DFT-r2SCAN gives Er₂Rh₃Ge [No. 166] (remark: 4f moments left out) a magnetic moment per formula unit of 0.00 μB.
DFT-r2SCAN gives Zr₃Co₂RhGa₃ [No. 189] a total spin moment of 0.00 μB/formula unit.